Crystal & Symmetry & Method & Calculated bandgap energy [eV] \\
\hline
As4NiPd3TiZr2 & Pm, no. 6 & HSE06 & 0.00 \\